Simulation summary

Sn₆Ag₃Ir₅Ta₂Zr₆Ge₂ (I4̄3m) by HSEsol → unit cell volume (Z = 4) 1945 Å³
Sn₃NaAs₄ (R3̄m) by r²SCAN → conventional cell volume (hexagonal axes) 579.6 Å³, number of atoms in the cell 24
La2NBi (P4/nmm) by PBEsol → volume of the unit cell (Z = 2) 214.3 Å³
InScCs₂I₄Br₂ (P1̄) by r²SCAN → conventional cell volume (10 atoms) 436.2 Å³
CrNaGe₂O₆ pyroxene by PBE → cell volume 476.0 Å³, number of atoms in the cell 40
InCr₂Y₆N₃ (C2/m) by r²SCAN (remark: not the ground state) → volume of the conventional unit cell 495.5 Å³, number of atoms in the cell 24
Pt₃Pu (P4/mmm) by r²SCAN (remark: not the ground state) → volume of the conventional unit cell 70.92 Å³, number of formula units Z 1
Ni₁₇Zr₂ (R3̄m) by r²SCAN → volume of the unit cell (hexagonal axes) 668.6 Å³, number of formula units Z 3